DFT results

When amorphous silicon magnesium boron oxynitride (Si0.8Mg0.15B0.05O1.373N0.301) is calculated with r2SCAN with HSE06's shift (remark: a learned potential made the glass), the calculated E_g (Tauc) is 5.606 eV and the refractive index (633 nm) is 1.612. When amorphous Zr86Ba14 oxide is calculated with r2SCAN with HSE06's shift (remark: a learned potential made the glass), the calculated E_g (Tauc) is 5.095 eV and the refractive index (633 nm) is 2.103.